DFT results

When V2CoAl (space group I4/mmm, tetragonal) is calculated with DFT (r2SCAN), the enthalpy of formation is -0.3 eV/atom.
We ran DFT (r2SCAN) on Sc5GeO5 (space group C2/m) and found that its 3d-projected electron count per Sc site in the occupied bands is 1.5, its DOS-weighted average of E − EF over occupied Sc 3d states is -4.33 eV, its 4s-projected electron count per Ge site in the occupied bands is 1.3, its DOS-weighted average of E − EF over occupied Ge 4s states is -9.49 eV, its 4p-projected electron count per Ge site in the occupied bands is 3.4 and its DOS-weighted average of E − EF over occupied Ge 4p states is -2.57 eV.
When ordered Sb2S0.5Se1.5Te (space group R3m, rhombohedral) (-3% (0001) biaxial strain, out-of-plane dimension fixed) is calculated with r2SCAN+D3(BJ), the theoretical direct gap Eg,dir is 0.424 eV.
When WBr2Cl2 (space group C2/m, monoclinic) is calculated with r2SCAN+U+rVV10 shifted to the HSE06 gap, the theoretical optical absorption onset relative to Eg is 1.11 eV, the direct optical absorption onset E_onset at 10 μm⁻¹ is 2.43 eV, the absorption coefficient at 589 nm from direct transitions is 0.14 per μm and the η_max of an ideal 0.5 μm thick solar cell (direct transitions only) is 9.1 %.